DFT results

Formula, Symmetry, observed, Theory, Result
Li3Tl, Fm-3m, -, DFT (r2SCAN), density 5.08 g/cm³; energy above competing phases -7 meV/atom; states at Fermi level 0.36 per eV per atom
Sr-Pt-Ga compound SrPtGa, #62, -, DFT (r2SCAN), density 8.92 g/cm³; cohesive energy 4.31 eV/atom; states at Fermi level 0.77 per eV per atom
potassium niobium vanadium oxide KNbV2O8, #63, -, r2SCAN+rVV10, density 3.77 g/cm³; energy above competing phases 26 meV/atom; cohesive energy 6.01 eV/atom
Cl3 H5 Si2, #8, -, r2SCAN+D4, density 1.39 g/cm³; energy above competing phases 10 meV/atom
palladium chromium fluoride PdCrF6, #2, -, r2SCAN+U, density 4.72 g/cm³
calcium rhenium carbide Ca2ReC2, #62, -, DFT (r2SCAN), density 5.34 g/cm³; cohesive energy 5.52 eV/atom; states at Fermi level 0.22 per eV per atom
B1 Li1 O2, #14, density = 2.223 g/cm³ (298 K), DFT (r2SCAN), density 2.23 g/cm³; energy above competing phases 6 meV/atom
ruthenium vanadium silicide Ru2VSi, #225, -, DFT (PBE), density 8.94 g/cm³; energy above competing phases -111 meV/atom; cohesive energy 6.42 eV/atom; states at Fermi level 0.59 per eV per atom
strontium lutetium sulfide Sr2Lu2S5, #38, -, r2SCAN+rVV10, density 5.15 g/cm³; energy above competing phases 74 meV/atom; cohesive energy 5.54 eV/atom
cesium rubidium manganese chloride Cs2RbMnCl6, #12, -, r2SCAN+rVV10, density 3.29 g/cm³; energy above competing phases 24 meV/atom; cohesive energy 3.38 eV/atom
cesium tantalum sulfide CsTaS3, #194, -, HSEsol, density 5.03 g/cm³; energy above competing phases 52 meV/atom
molybdenum oxide MoO3, #159, "MoO3 (molybdite, orthorhombic, Pnma): density = 4.692 g/cm³ (294 K); MoO3 (orthorhombic, Pnma): cohesive energy = 2136 kJ/mol (atomization energy at 0 K)", r2SCAN+rVV10, density 4.05 g/cm³; energy above competing phases 25 meV/atom; cohesive energy 5.71 eV/atom
barium nickel arsenide BaNi5As3, #63, -, DFT (r2SCAN), density 7.83 g/cm³; energy above competing phases 15 meV/atom; cohesive energy 4.31 eV/atom; states at Fermi level 0.55 per eV per atom
LaOsI, P-3m1, -, r2SCAN+rVV10, density 7.98 g/cm³; energy above competing phases 56 meV/atom; cohesive energy 5.66 eV/atom; states at Fermi level 0.43 per eV per atom
LiI, Fddd, "LiI (Fm-3m): density = 4016 kg/m³, cohesive energy = 128 kcal/mol, or 2.78 eV per atom", DFT (PBE), density 2.80 g/cm³; energy above competing phases 34 meV/atom; cohesive energy 2.67 eV/atom
rock-salt RbH, #225, "density = 2.59 g/cm³ (rock salt, X-ray density), cohesive energy = 1.82 eV per atom", r2SCAN+rVV10, density 2.73 g/cm³; cohesive energy 1.86 eV/atom
calcium gallium aluminum arsenide CaGaAlAs2, #160, -, r2SCAN+rVV10, density 4.17 g/cm³; energy above competing phases 28 meV/atom; cohesive energy 3.83 eV/atom
LiAlSi, F-43m, -, DFT (r2SCAN), density 1.99 g/cm³; energy above competing phases -102 meV/atom; cohesive energy 3.53 eV/atom
Cd-Ag compound CdAg, #221, "a = 3.332 Å (cP2, 293 K)", DFT (PBEsol), density 10.12 g/cm³; mean distance to the nearest neighbour 2.864 Å; lattice constant a 3.307 Å; mean distance from the Cd site to its 8 nearest neighbours 2.864 Å
I3 N3 Ti2 Zr1, #59, -, DFT (PBE), density 4.51 g/cm³; energy above competing phases 42 meV/atom; cohesive energy 5.29 eV/atom
Ti-Ru-Ir compound Ti3Ru2Ir, #164, -, DFT (r2SCAN), density 10.26 g/cm³; cohesive energy 6.50 eV/atom; states at Fermi level 0.518 per eV per atom
zirconium chloride ZrCl, #166, -, DFT (r2SCAN), density 4.46 g/cm³; energy above competing phases -63 meV/atom; cohesive energy 5.03 eV/atom; states at Fermi level 0.21 per eV per atom
Ge2 O6 Ti1, #136, -, DFT (r2SCAN), density 5.50 g/cm³; energy above competing phases 34 meV/atom; cohesive energy 5.56 eV/atom
ordered GaI0.5Cl3.5, #5, -, r2SCAN+D4, density 2.69 g/cm³; energy above competing phases 25 meV/atom